Simulation summary

- hexagonal Ba2Li2AsP in P-6m2: r²SCAN+rVV10 cell volume 157.0 Å³, number of formula units Z 1
- Cs4CuAgNb2S8 in F222: PBEsol cell volume 1956 Å³, number of atoms in the cell 64
- monoclinic neptunium disilicide in C2/c: PBEsol cell volume 211.3 Å³, number of formula units Z 4
- stannite-type ZnCu2SiTe4: HSE06 cell volume (Z = 2) 430.1 Å³
- trigonal Ru3Nb2Li in P-3m1: r²SCAN cell volume (6 atoms) 88.02 Å³, volume per atom 14.67 Å³
- tetragonal Au3ZnY2Mg2 in I4mm: PET-MAD-S 1.6 (machine-learned potential) cell volume (16 atoms) 326.6 Å³
- SrScPt2Zn in I-4m2: HSE06 cell volume 214.7 Å³, number of formula units Z 2, volume per atom 21.47 Å³
- orthorhombic SnZnO2 in Pmmn: SevenNet-0 (machine-learned potential) cell volume 118.4 Å³, number of atoms in the cell 8, volume per atom 14.80 Å³